First-principles data

trigonal Zr3RuCu2 (P-3m1, #164); r²SCAN; Bader volume averaged over Zr sites 14.7 Å^3; Bader volume averaged over Ru sites 24.5 Å^3; Bader volume averaged over Cu sites 17.8 Å^3
Lu2O2S (P-3m1), holes; HSE06 + SOC; maximum S²σ/τ at 300 K 10 ×10¹⁰ W/(m K² s); maximum S²σ/τ at 600 K 29 ×10¹⁰ W/(m K² s); maximum S²σ/τ at 900 K 45 ×10¹⁰ W/(m K² s)
hexagonal Mn2GeC (P63/mmc, #194); r²SCAN; net spin moment 0.00 Bohr magnetons per atom
tetragonal Ni6GaAs (P4/mmm, #123); r²SCAN; colour parameter L* 86; a* (CIELAB colour) -1; CIELAB b* (+ yellow, − blue) 7; CIE 1976 a,b chroma 7
monoclinic K4BaSnSe2Te2 (Pm, #6); r2SCAN+rVV10+SOC; heat of formation -1.17 eV/atom
orthorhombic SrY2S4 (Pnma, #62), N-for-S substitution, 4c site at fractional coordinates (0.48, 0.25, 0.28), growth optimized for forming this defect; r2SCAN with HSE06 band edges; energy of defect formation with the Fermi level at the gap centre 1.55 eV
BaCuN (P42/mmc); r²SCAN; unscreened plasma energy of the conduction electrons 1.56 eV; lowest unscreened intraband plasma energy over electric-field directions 1.38 eV; lowest plasmon energy ħω_pl 0.65 eV; width of the transparent region above the plasmon frequency 0.10 eV; solar absorptivity of the opaque material 73 %; T_vis of a 10 nm film 52 %
orthorhombic Fe2Sc2S5 (Cmc21, #36); r²SCAN; heat of formation -1.28 eV/atom
cubic Sr4Rh7P6 (Im-3m, #229); r²SCAN; elastic constant C11 140 GPa; elastic constant C12 73.5 GPa; elastic constant C44 77.4 GPa
CaBi(BO3)2 (R-3), at 300 K; r²SCAN; lattice thermal conductivity 3.7 W m⁻¹ K⁻¹; lattice contribution to thermal conductivity in the isotopically pure limit 3.8 W m⁻¹ K⁻¹; κ_ph with boundary scattering for 100 nm grains 2.8 W m⁻¹ K⁻¹; lattice component of thermal diffusivity 1.6 mm²/s; volumetric specific heat at constant volume 2.30 MJ/(m³ K); specific-heat-weighted anharmonic phonon linewidth in percent of frequency 2.2
monoclinic PbV2O6 (C2/m, #12); r2SCAN and r2SCAN+rVV10; static dielectric constant 21.1
8H-SiC (P63mc), Al on Si's site, site 2b at 1/3 2/3 0.75; DD-RSH-CAM (remark: further charges may be stable); zero-phonon line for electron capture in charge state 0 2.16 eV; relaxation energy for electron capture in charge state 0 0.35 eV; mean phonon energy E_ph for capture of an electron by the 0 charge state 89 meV; lower-bound Huang-Rhys factor for capture of an electron by the defect with charge 0 3.9; classical energy barrier to non-radiative electron capture by the defect in charge state 0 2.34 eV; peak photon energy emitted if electron capture by the 0 charge state is radiative 1.81 eV
monoclinic Ag4In2Al (Cm, #8); r²SCAN; ε_1 at 633 nm -22; imaginary part of the dielectric constant at a wavelength of 633 nm 20
orthorhombic Tl2SeO4 (Pnma, #62); r2SCANh; heat of formation -0.90 eV/atom; vs measured: formation enthalpy -151 kcal/mol, or -0.935 eV/atom (298 K)
hexagonal PbSe2 (P63mc, #186); optB86b-vdW; mass density 7.59 g/cm3; decomposition energy ΔE_d (compound minus competing phases) 283 meV per atom; density of states at the Fermi energy 0.59 per eV per atom
monoclinic ScHf5N6 (C2/m, #12); r²SCAN; Sc RMS displacement per axis at 298 K 0.057 angstrom; Hf RMS displacement per axis at 298 K 0.052 angstrom; N RMS displacement per axis at 298 K 0.060 angstrom
monoclinic LaYS3 (P21/m, #11); HSE; calculated band gap 1.70 eV
tetragonal Pd8In2S (P4/mmm, #123); r²SCAN; ε_1 at 633 nm -9.1; imaginary part of the dielectric constant at a wavelength of 633 nm 24
triclinic Mo2NCl7 (P-1, #2); r2SCAN+U+rVV10 shifted to the HSE06 gap; calculated absorption onset energy minus bandgap 0.16 eV; threshold energy for direct absorption of 10 per micrometer 2.59 eV; direct-transition absorption coefficient α(589 nm) 1.1 per μm; ideal PCE at 0.5 μm absorber thickness (direct transitions only) 23.5 %
monoclinic Rb3ScCr2S6 (C2/m, #12); r²SCAN; cell volume per atom 22.5 Å^3/atom
amorphous SnO2–Ga2O3–Al2O3 (57.1 mol% SnO2, 25.7 mol% Ga2O3, 17.1 mol% Al2O3); r2SCAN+rVV10 (remark: a learned potential made the glass); harmonic specific heat at 500 K 0.555 J/g·K; harmonic specific heat at 600 K 0.576 J/g·K
tetragonal Ti5Fe4Ga (P4/mmm, #123); r²SCAN; imaginary part of the dielectric constant due to interband transitions at 0.5 eV 58; imaginary part of the dielectric constant due to interband transitions at 0.75 eV 40; imaginary part of the dielectric constant due to interband transitions at 1 eV 32; imaginary part of the dielectric constant due to interband transitions at 1.25 eV 31; imaginary part of the dielectric constant due to interband transitions at 1.5 eV 25; imaginary part of the dielectric constant due to interband transitions at 2 eV 21
RbTiI3 (P1); r2SCAN+U+rVV10; Ti-site μ_spin magnitude (incl. SOC) 1.66 μ_B
rhombohedral Sc4RuCuAgGa (R-3m, #166), superlattice with a 2 + 2 repeat; r²SCAN; mass density 6.011 g/cm3; average nearest-neighbor distance 2.791 angstrom; lattice parameter a 4.663 angstrom; c 45.94 angstrom; mean interatomic distance between copper and its 14 nearest neighbouring atoms 3.031 angstrom; mean interatomic distance between silver and its 14 nearest neighbouring atoms 3.073 angstrom
tetragonal ErBi2O4I (P4/mmm, #123); r²SCAN; electron effective mass in the ab plane 0.19 m_0; m_e* along c 0.46 m_0
orthorhombic Cd4MgSe4Te (Imm2, #44); PET-OMat-S (machine-learned potential); shear modulus (VRH average) 14.67 GPa; E_Hill 39.44 GPa; isotropic Poisson ratio (VRH) 0.344; speed of sound (longitudinal, polycrystalline) 3.522 km s⁻¹; isotropic aggregate V_S 1.717 km s⁻¹; θ_D from the mean sound velocity 183.6 K
LaAcTh2Sb4 (P2/m); r2SCAN+rVV10; spectral width of the hyperbolic regime 0.00 eV; interband ε_2 averaged over 800–2500 nm 1.4
CaCuAuSi2 (I-4m2); r²SCAN; optical absorption per unit volume of a small spherical particle in water between 400 and 700 nm 17 μm²/μm³; optical absorption per unit volume of a small spherical particle in water between 700 and 1350 nm 9.6 μm²/μm³
monoclinic La2Zn (C2/m, #12); r²SCAN; cell volume per atom 30.1 Å^3/atom
crystalline Ir3Ta on amorphous ZrO2 with 4.5 O/nm² between them; r²SCAN (remark: a learned potential made the glass); separated-electrode WF 5.629 eV; rigid work of separation 3.149 J/m^2
orthorhombic CuInZrSe3 (Cmcm, #63), F-for-Se substitution, 8f (0, 0.37, 0.05); r2SCAN with HSE06 band edges; (+1/0) level relative to the valence band maximum 0.79 eV; (+1/0) level's depth below the conduction band minimum 0.00 eV
tetragonal SrCu6P2 (P4/mmm, #123); r²SCAN; R(450 nm) 40 %; R(550 nm) 46 %; R(633 nm) 50 %; R(650 nm) 50 %